First-principles data

Within DFT-LDA, CaLaSe2 [#123] (under biaxial strain of +1.5% in the (001) plane, other dimensions fixed) is found to have a density of states within about 0.2 eV of the Fermi energy of 0.305 states/eV per atom, an average vF of 8.069 10⁵ m/s, an elastic strain energy of 6.759 meV per atom and an average in-plane stress (σxx + σyy)/2 (tensile > 0) of 2.636 GPa.

Within DFT-LDA, Fe4STe3 [P4mm] (+4.5% biaxial strain in the (001) plane) is found to have a density of states within about 0.2 eV of the Fermi energy of 0.877 states/eV per atom, a degree of spin polarisation around EF of 14.63 % and a highest spin moment of any atom of 2.122 μ_B.

InBi [#129] (under biaxial strain of +2.4% in the (001) plane, other dimensions fixed) was studied in DFT (PBEsol) (remark: doubtful), where its density of states within about 0.2 eV of the Fermi energy equals 0.320 states/eV per atom.

ordered YP0.8Sb0.2 [#166] (-4.5% (10-10) biaxial strain) was studied in v2-sregTM, where its density of states within about 0.2 eV of the Fermi energy equals 0.161 states/eV per atom.

CuZnGa2 [#63] (-2% (010) biaxial strain) was studied in optB88-vdW, where its density of states within about 0.2 eV of the Fermi energy equals 0.251 states/eV per atom.

Fe2CoIr6 [P-31m] (+4.5% biaxial strain in the (0001) plane, other dimensions held) was studied in r2SCAN meta-GGA, where its density of states within about 0.2 eV of the Fermi energy equals 0.884 states/eV per atom, its degree of spin polarisation around EF equals -0.48 %, its highest spin moment of any atom equals 3.299 μ_B, its elastic strain energy equals 110.3 meV per atom and its average in-plane stress (σxx + σyy)/2 (tensile > 0) equals 25.41 GPa.

ScMnC2 [#129] was studied in PBEsol+SOC, where its density of states within about 0.2 eV of the Fermi energy equals 0.588 states/eV per atom, its highest spin moment of any atom equals 1.050 μ_B and its maximum magnitude of the site-projected orbital moment equals 0.014 μ_B.

Within DFT-LDA, HfNiCuIn [F-43m] is found to have a density of states within about 0.2 eV of the Fermi energy of 0.400 states/eV per atom and an average vF of 4.541 10⁵ m/s.

Ir3Zn4 [#166] was studied in AM05, where its density of states within about 0.2 eV of the Fermi energy equals 0.682 states/eV per atom.

Within DFT (PBEsol), ZrSi2 [#63] is found to have a density of states within about 0.2 eV of the Fermi energy of 0.227 states/eV per atom, an unscreened plasma energy averaged over polarisation directions of 3.579 eV and a ρ × λ (directional average) of 24.93 10⁻¹⁶ Ω m².

Within HSE06 hybrid DFT, SrPdSb [#109] is found to have a density of states within about 0.2 eV of the Fermi energy of 0.340 states/eV per atom.

Ir4MgZnHf2 [I4/mmm] was studied in WC, where its density of states within about 0.2 eV of the Fermi energy equals 0.160 states/eV per atom.